{"formula": "Pb5Pd3Na7", "sg": "P31m", "xc": "r²SCAN", "net moment [μB/formula unit]": 0.25}
{"formula": "Pd5Mg2Te", "sg": "Pbam", "xc": "r²SCAN", "total spin moment per formula unit [μB]": 0.00}
{"formula": "Sn2Hf5Se12", "sg": "R-3m", "xc": "r²SCAN+rVV10", "total magnetic moment [μB per formula unit]": 0.00}
{"formula": "MoSi", "sg": "P4/nmm", "xc": "r²SCAN", "net magnetic moment [μB per formula unit]": 0.00}
{"formula": "Ba7Sr8PdO32", "sg": "P1", "xc": "r²SCAN0", "net moment [μB per formula unit]": 0.00}
{"formula": "NbTi2C3", "sg": "P-3m1", "xc": "r²SCAN", "magnetic moment per formula unit [μB]": 0.00}
{"formula": "Fe2CrV", "sg": "F-43m", "xc": "SOGGA", "remark": "another spin order may be lower", "total magnetic moment [μB per formula unit]": 2.98}
{"formula": "SnBa", "sg": "Cmcm", "xc": "r²SCAN", "total spin moment [μB/formula unit]": 0.00}
{"formula": "PtCo4", "sg": "I4/m", "xc": "GGA-PBEsol", "total magnetic moment [μB per formula unit]": 7.01}
{"formula": "inverse Heusler GaCoFe2", "xc": "revPBE+D3", "total magnetic moment per formula unit [μB]": 5.07}
{"formula": "MnPCl8", "sg": "P4_2/n", "xc": "GGA-PBE", "total spin moment per formula unit [μB]": 4.0}
{"formula": "InLa2CaH", "sg": "P4/mmm", "xc": "r²SCAN", "magnetic moment per formula unit [μB]": 0.84}
{"formula": "MnCs3Br5", "sg": "I4/mcm", "xc": "r²SCAN+U+rVV10", "remark": "the magnetic order is undecided", "net magnetic moment [μB per formula unit]": 5.00}
{"formula": "SrSi8", "sg": "P-3m1", "xc": "r²SCAN", "magnetic moment [μB per formula unit]": 0.00}
{"formula": "HfLuCN", "sg": "P4/mmm", "xc": "r²SCAN", "total spin moment per formula unit [μB]": 0.00}
{"formula": "Ni5Fe7", "sg": "P4/mmm", "xc": "r²SCAN", "total spin moment [μB/formula unit]": 23.2}
{"formula": "HfZrVN3", "sg": "Imm2", "xc": "GGA-PBE", "remark": "another spin order may be lower", "magnetic moment [μB per formula unit]": 1.30}
{"formula": "Ag4Se", "sg": "Cmcm", "xc": "r²SCAN+rVV10", "total spin moment [μB/formula unit]": 0.00}
{"formula": "AgCs3O", "sg": "P6_3/mmc", "xc": "GGA-PBE", "total magnetic moment [μB/formula unit]": 0.00}
{"formula": "Ti3V3C4", "sg": "P3m1", "xc": "mBEEF", "remark": "another spin order may be lower", "total spin moment [μB/formula unit]": 1.08}
{"formula": "Ac4SbBr5", "sg": "C2/m", "xc": "r²SCAN+rVV10", "net magnetic moment per formula unit [μB]": 0.00}
{"formula": "Ac2Cs3Cl9", "sg": "P321", "xc": "GGA-PBE", "net moment [μB per formula unit]": 0.00}
{"formula": "TaYbSr2O6", "sg": "P2_1/c", "xc": "r²SCAN", "net magnetic moment [μB/formula unit]": 0.00}
{"formula": "Th3Co3Sb4", "sg": "I-43d", "xc": "r²SCAN", "total magnetic moment per formula unit [μB]": 3.0}